r2SCAN+rVV10 run on Ba2InS3Br in Amm2 finished: conventional cell volume (14 atoms) = 429.1 Å³, volume per atom = 30.65 Å³
MACE-MPA-0 (machine-learned potential) run on NbZnIn2 in P4/mmm finished: cell volume V (Z = 1) = 75.11 Å³
DFT (r2SCAN) run on Sc3VIr4 in R-3m finished: unit cell volume (hexagonal axes) = 385.9 Å³, number of formula units Z = 3, volume per atom = 16.08 Å³
DFT (r2SCAN) run on Na2HfGe2O7 in P-1 finished: unit cell volume (24 atoms) = 319.7 Å³, volume per atom = 13.32 Å³
r2SCAN+rVV10 run on Cs2CaCd2Se4 in C2/m finished: unit-cell volume (Z = 2) = 567.4 Å³
SG4 run on Cu3Sb in Pm-3m finished: conventional cell volume = 56.67 Å³, number of formula units Z = 1
SCAN run on In2NSb in P-4m2 finished: cell volume (Z = 1) = 94.96 Å³
rSCAN run on C40 VSi2 in P6422 finished: unit cell volume = 113.3 Å³, number of atoms in the cell = 9, volume per atom = 12.59 Å³
DFT (r2SCAN) run on ScTiNi4Al2 in Amm2 finished: cell volume = 219.5 Å³, number of formula units Z = 2, volume per atom = 13.72 Å³
AM05 run on Li2MgSn in F-43m finished: cell volume = 307.7 Å³, number of atoms in the cell = 16, volume per atom = 19.23 Å³
DFT (r2SCAN) run on Pd7In in I4/mmm finished: volume of the unit cell (Z = 2) = 246.7 Å³
DFT-PBEsol run on Hg4Se3Te in P3m1 finished: cell volume = 243.3 Å³, number of formula units Z = 1
DFT (r2SCAN) run on Sr3TiO5 in P4/mmm finished: unit cell volume = 131.2 Å³, number of atoms in the cell = 9
DFT (r2SCAN) run on SrMgCdSn2 in F222 finished: volume of the unit cell = 563.3 Å³, number of formula units Z = 4, volume per atom = 28.16 Å³
DFT-PBE run on Cs2HgSn in Cmcm finished: volume of the unit cell (16 atoms) = 775.7 Å³
DFT (r2SCAN) run on TiAu3 in Pmmn finished: volume of the unit cell = 135.5 Å³, number of atoms in the cell = 8, volume per atom = 16.93 Å³
DFT-PBEsol run on GeNiSi in F-43m finished: cell volume V = 169.9 Å³, number of atoms in the cell = 12, volume per atom = 14.16 Å³
DFT (r2SCAN) run on Co4PdPt3 in I4/mmm finished: volume of the conventional unit cell (16 atoms) = 213.4 Å³, volume per atom = 13.34 Å³
PET-MAD-S 1.6 (machine-learned potential) run on TaNb3N4 in Pmm2 (remark: doubtful: it relaxed to a cell whose proportions differ from the given one's by over 8%) finished: volume of the conventional unit cell (16 atoms) = 174.7 Å³
PET-OMat-S (machine-learned potential) run on A15 Mo3Ge in Pm-3n finished: unit cell volume = 121.7 Å³, number of formula units Z = 2, volume per atom = 15.21 Å³
MACE-MPA-0 (machine-learned potential) run on InGe3O6H3 in R3m (remark: doubtful: it relaxed to a cell whose proportions differ from the given one's by over 8%) finished: unit cell volume (hexagonal axes) = 617.0 Å³, number of atoms in the cell = 39, volume per atom = 15.82 Å³
DFT (r2SCAN) run on Cr2MnZnF8 in C2/m (remark: not the ground state) finished: unit-cell volume (24 atoms) = 302.2 Å³
DFT (r2SCAN) run on Th2Os2In in P4/mbm finished: volume of the conventional unit cell (10 atoms) = 232.9 Å³
OFR2 run on CdHfF6 in R-3 finished: volume of the conventional unit cell (hexagonal axes) = 439.6 Å³, number of atoms in the cell = 24